Within DFT (r2SCAN), LiMoFeAl (space group F-43m, cubic) is found to have an absorption cross section per particle volume (C_abs/V) for a small sphere immersed in water, 400 to 700 nm of 11 μm²/μm³ and an absorption cross section per particle volume (C_abs/V) for a small sphere immersed in water, 700 to 1350 nm of 1.7 μm²/μm³. EuB2S4 (space group P21/c, monoclinic) was studied in DFT (r2SCAN), where its shear modulus equals 28.6 GPa, its modulus of elasticity equals 72.5 GPa, its Poisson's ratio equals 0.27, its ρ_calc equals 3.86 g/cm3, its bulk modulus of elasticity equals 50.1 GPa and its universal anisotropy factor AU equals 0.82. Ca2TeO5 (space group C2/c, monoclinic) was studied in DFT (r2SCAN), where its bulk elastic modulus equals 120 GPa. Within DFT (r2SCAN), Cs3Mg2H7 (space group I4/mmm, tetragonal) is found to have a ΔEf of -0.3 eV/atom. Within r2SCAN+D3(BJ), N substituting for S in 2H-SnS2 (space group P-3m1) (1 in 18) is found to have a net spin magnetisation per cell of 0.999 Bohr magnetons. Within MACE-MPA-0 (machine-learned potential), CsGeSb (space group P63mc, hexagonal) (remark: without LO-TO splitting) is found to have a highest Γ-point phonon frequency of 183 cm-1. Within DFT (r2SCAN), NiRuP4 (space group P2/m, monoclinic) is found to have a main component Vzz of the EFG tensor at Ni of 2.48 ×10²¹ V/m², an asymmetry parameter of the electric field gradient at Ni of 0.00, an absolute value of the nuclear quadrupole coupling constant of nickel of 9.70 MHz, a highest-frequency Ni NQR line of 4.85 MHz, a main component Vzz of the EFG tensor at Ru of 17.2 ×10²¹ V/m² and an asymmetry parameter of the electric field gradient at Ru of 0.71. ScCo2B2 (space group I4/mmm, tetragonal) was studied in DFT (r2SCAN), where its bulk elastic modulus equals 184 GPa. Within Boltzmann equation in the hybrid HSE06, InGa3As4 (space group Pmn21, orthorhombic) is found to have a coherence fraction κC/κL at 300 K (HSE06, BTE) of 0.72 %, a lattice thermal conductivity anisotropy ratio κ_max/κ_min at 300 K (BTE, HSE06) of 1.05, a lattice thermal conductivity along the least conductive direction at 300 K (BTE, HSE06) of 19.22 W/(m K), an average phonon broadening relative to mode frequency at 300 K from the BTE with the HSE06 hybrid functional of 0.61 % and a Tr(κph)/3 at 300 K at the HSE06 level of 19.8 W/(m K). Within r2SCAN with HSE06 band edges, a silicon self-interstitial in breyite (monocalcium silicate) (space group P-1, triclinic) (at the chemical potential limit most favorable to the defect) is found to have a formation energy at the VBM for charge state -2 of 14.75 eV. Within r2SCAN+U, BaCo2(PO4)2 (space group P-3, trigonal) is found to have a ΔEf of -2.4 eV/atom. Within Boltzmann equation in r2SCAN, Zr2PdPtSn2 (space group P-4m2, tetragonal) (temperature: 300) is found to have a directionally averaged lattice contribution to the thermal conductivity at 300 K (DFT, r2SCAN) of 12.7 W/(m K), a r2SCAN BTE phonon thermal conductivity κph in the direction of poorest heat conduction at 300 K of 11.88 W/(m K), a κL,max/κL,min at 300 K (r2SCAN, BTE) of 1.10, a r2SCAN BTE mode-averaged phonon linewidth normalized by frequency at 300 K of 0.38 % and an off-diagonal share of the lattice thermal conductivity at 300 K from r2SCAN Boltzmann transport of 0.42 %. HfPt4Se9Te (space group P3m1) was studied in GFN1-xTB (tight binding) (remark: doubtful: it relaxed to a cell whose proportions differ from the given one's by over 8%), where its lowest ω_opt(Γ) (< 0 if imaginary) equals -119.9 cm-1. Rb5KF7 (space group Cmcm, orthorhombic) was studied in DFT (r2SCAN), where its μ0M equals 0.041 T. La4Pd3Au5 (space group Pm, monoclinic) was studied in DFT (r2SCAN), where its bulk elastic modulus equals 84 GPa. Within r2SCAN+rVV10, a random alloy of B0.967V0.033N (space group P63/mmc) (remark: The cell didn't keep the structure that is given, since its atoms moved up to 1.1 Å from their sites, so its values are those of a distorted form) is found to have a ΔEf of -1.3 eV/atom. Within r2SCAN with HSE06 band edges, a substitutional indium impurity at the zinc site in wurtzite zinc monoxide (at the chemical potential limit most favorable to the defect) (remark: further charges may be stable) is found to have a formation energy at the VBM for charge state +1 of -1.91 eV. Al2CS (space group P-4m2) was studied in DFT (r2SCAN), where its m* of holes parallel to the (001) plane equals 1.1 m_0 and its c-axis hole effective mass equals 0.43 m_0. LaMgIn4O8 (space group R3m, rhombohedral) was studied in DFT (r2SCAN), where its imaginary part of the interband dielectric function at 3 eV equals 0.25 and its imaginary part of the interband dielectric function at 5 eV equals 1.1. Within DFT (r2SCAN), a neutral missing nitrogen atom in Zr3N (space group R-3c, rhombohedral) is found to have a net moment change per monovacancy (ΔM_vac) of 0.00 Bohr magnetons. CaAlGaPo4 (space group I222, orthorhombic) was studied in hybrid DFT (HSE06) (remark: without LO-TO splitting), where its highest Γ-point phonon frequency equals 293 cm-1. DyPS4(213) surface (space group I41/acd, tetragonal) (terminated by S (out of PS), with 2 S, S, 2 S, 2 Dy, P (out of PS) and P3S3 beneath) was studied in DFT (r2SCAN), where its surface energy γ equals 0.3 J m-2. Within r2SCAN+U, Sc3MoO6 (space group R-3) is found to have a closest Sc–O contact distance of 2.05 Å and a closest Mo–O contact distance of 2.10 Å. Within DFT (r2SCAN), V2WIr3 (space group P4/mmm, tetragonal) is found to have a bare intraband plasma frequency ħω_p of 6.78 eV, a lowest unscreened intraband plasma energy over electric-field directions of 5.92 eV, a total solar absorptance of an opaque surface of 37 %, a daylight transmission at 10 nm thickness of 11 %, a width of the hyperbolic region of 0.00 eV and an average interband contribution to Im(ε) in the 800–2500 nm range of 23.